{"compound": "tetragonal cesium superoxide", "method": "r²SCANh", "volume of the conventional unit cell [Å³]": 140.9, "number of formula units Z": 2}
{"compound": "CaIrPd", "space_group": "Imma, no. 74", "method": "r²SCAN", "cell volume V [Å³]": 219.5, "number of atoms in the cell": 12}